r2SCAN predicts that tetragonal MgNi₂Sb₂Zr in I4̄2d has an effective e_33 along the optimum direction of 0.15 C/m², a maximum longitudinal piezoelectric strain coefficient of 1.1 pC/N, a highest piezoelectric d constant for shear deformation of 2.2 pC/N, a magnitude of the hydrostatic piezoelectric coefficient d_h of 0.0 pC/N, a maximum g_33 over all directions of 5.3 mV m/N and a highest electromechanical coupling constant K² (thickness mode) of 0.1 %.